First-principles data

non-crystalline SrTiO₃, substitutional germanium on the titanium site (Ge(Ti)) by HSE (remark: this method failed its lab check; a learned potential made the glass) => site-to-site standard deviation of the ε(0/-2) transition level relative to the valence band maximum 0.15 eV
amorphous Si4O5N2, Ti on Si's site by HSE (remark: this method failed its lab check in oxides; a learned potential made the glass; HSE06 spreads holes too much in silica) => site-to-site standard deviation of the ε(0/-1) transition level relative to the valence band maximum 0.74 eV, site-to-site standard deviation of the ε(-1/-2) transition level relative to the valence band maximum 0.74 eV
non-crystalline Al₂O₃, substitutional lanthanum on the aluminum site (La(Al)) by HSE (remark: this method failed its lab check; a learned potential made the glass; often metastable; the carrier often lies away from the defect) => site-to-site standard deviation of the ε(0/-1) transition level relative to the valence band maximum 0.50 eV